First-principles data

Within r²SCAN, Na₃Li₂IrO₆ (sodium lithium iridium oxide) [No. 12] is found to have a magnetic moment per atom of 0.17 μB/atom.
Within AM05, Mn₂NiMoO₆ (manganese nickel molybdenum oxide) [No. 146] is found to have a magnetic moment per atom of 0.79 μB/atom.
Within r²SCAN, MnCd2In4Pb2 [P-1] is found to have a magnetic moment per atom of 0.00 μB/atom.
Ti₅CdB₈ (titanium cadmium boride) [No. 187] was studied in r²SCAN, where its magnetic moment per atom equals 0.00 μB/atom.
A (001) slab of Ir₂O₂F₃ (about 11 Å thick (on the ordered crystal's own axes), with Br for the outermost F) was studied in HSE, where its magnetic moment per atom equals 0.14 μB/atom.
WMnFe intermetallic [No. 166] was studied in r²SCAN, where its magnetic moment per atom equals 0.19 μB/atom.
Within r²SCAN, K2NiCr2Se6 [C2/m] is found to have a magnetic moment per atom of 0.00 μB/atom.
Within r2SCAN+rVV10, Ag₂CdSiTe₂Se₂ [No. 5] is found to have a magnetic moment per atom of 0.00 μB/atom.
PuNiGa intermetallic [No. 189] was studied in r²SCAN, where its magnetic moment per atom equals 0.00 μB/atom.
Within r²SCAN, Li₄UTi₃S₈ (lithium uranium titanium sulfide) [No. 166] is found to have a magnetic moment per atom of 0.00 μB/atom.
Within AM05+SOC, Cr₇Ni intermetallic [No. 229] is found to have a magnetic moment per atom of 0.10 μB/atom.
Within r²SCAN, Gd₃RuO₇ (gadolinium ruthenium oxide) [No. 36] is found to have a magnetic moment per atom of 0.64 μB/atom.
Within r2SCAN+rVV10, KSr₂USe₅ (potassium strontium uranium selenide) [No. 71] is found to have a magnetic moment per atom of 0.00 μB/atom.
SrCa₃Ti₃VN₈ [No. 11] was studied in r²SCAN, where its magnetic moment per atom equals 0.00 μB/atom.
Pb2U3Se8 [C2/m] was studied in r2SCAN+rVV10, where its magnetic moment per atom equals 0.46 μB/atom.
Within r²SCAN, Ca₄SnSb (calcium tin antimonide) [No. 123] is found to have a magnetic moment per atom of 0.00 μB/atom.
MnIr₂B (manganese iridium boride) [No. 160] was studied in r²SCAN, where its magnetic moment per atom equals 0.00 μB/atom.
Within r²SCAN, FeCo₃Zn₄ intermetallic [No. 123] is found to have a magnetic moment per atom of 0.83 μB/atom.
Within r2SCANh, Sr2NiWO6 [I4/m] is found to have a magnetic moment per atom of 0.00 μB/atom.
CsCl-type YbPd was studied in r²SCAN, where its magnetic moment per atom equals 0.00 μB/atom.
The (11-20) surface plane of CoNiCu₄ intermetallic [No. 156] (5.0 Å film) was studied in GGA-PBEsol, where its magnetic moment per atom equals 0.40 μB/atom.
Within r²SCAN, RbAuSnTe3 [Ibam] is found to have a magnetic moment per atom of 0.00 μB/atom.
Within r2SCAN+U, TiGeMoO6 [P-31c] is found to have a magnetic moment per atom of 0.00 μB/atom.
YThSi₂ (yttrium thorium silicide) [No. 15] was studied in r²SCAN, where its magnetic moment per atom equals 0.00 μB/atom.